Computed values

According to DFT (r2SCAN), monoclinic CuAgRbF6 (C2, No. 5) has an electron effective mass of 9.00 mₑ.

According to r²SCAN+U, monoclinic WO2F (C2/c, No. 15) (remark: without LO-TO splitting) has a highest-frequency Γ mode without LO–TO splitting of 937 cm-1.

According to r²SCAN+rVV10, amorphous 53.8Al2O3-36.9ZrO2-9.2SiO2 (mol%) (remark: a learned potential made the glass) has an average Z*(Al) of 2.86 e, an average Z*(O) of -2.02 e, an average Z*(Si) of 3.34 e and an average Z*(Zr) of 4.67 e.

At the PBEsol+D3(BJ) level, hexagonal MgNaAs (P-6m2, No. 187) shows a formation energy of -0.4 eV atom⁻¹.